DFT results

MACE-MPA-0 (machine-learned potential) run on SrLaAgIn (space group F-43m) finished: unit cell volume = 488.0 Å³, number of formula units Z = 4
r2SCAN run on SnCs2Se3 (space group C2/m) finished: cell volume V = 990.2 Å³, number of atoms in the cell = 24
HSE06 run on Be3Cs2S4 (space group Ibam) finished: volume of the unit cell (Z = 4) = 780.8 Å³, volume per atom = 21.69 Å³
SevenNet-l3i5+D3(BJ) (machine-learned potential) run on Mg2PI (space group R3m) finished: volume of the unit cell (hexagonal axes, 12 atoms) = 338.6 Å³, volume per atom = 28.22 Å³